First-principles data

NaPtPb (Pnma) / r2SCAN meta-GGA / unit cell volume 276.4 Å³ / number of atoms in the cell 12